Calculated properties

BeMnAlO4 [P212121] / r2SCAN+U / net magnetic moment 0.00 μB/formula unit
rhombohedral Co<sub>3</sub>Cu<sub>2</sub>Ti<sub>2</sub> [R3m] / DFT (PBEsol) (remark: another spin order may be lower) / net magnetic moment 1.83 μB/formula unit
tetragonal NbO<sub>4</sub>Ti [I-4m2] / TPSS / net magnetic moment 0.66 μB/formula unit
tetragonal Cs<sub>2</sub>MnF<sub>4</sub> (cesium tetrafluoromanganate(II)) [I4/mmm] / r2SCAN+rVV10 / net magnetic moment 0.00 μB/formula unit
tetragonal Co<sub>5</sub>ScZr<sub>4</sub> [P4/mmm] / DFT-LDA / net magnetic moment 0.00 μB/formula unit
tetragonal GaN<sub>4</sub>TaZn<sub>2</sub> [I-4] / r2SCAN meta-GGA / net magnetic moment 0.00 μB/formula unit
rhombohedral La<sub>7</sub>O<sub>48</sub>SnY<sub>24</sub> [R-3] / HSE06 hybrid DFT (remark: the magnetic order is undecided) / net magnetic moment 1.00 μB/formula unit
trigonal Br<sub>9</sub>CaMn<sub>2</sub>Rb<sub>3</sub> [P-3m1] / r2SCAN+U+rVV10 / net magnetic moment 0.00 μB/formula unit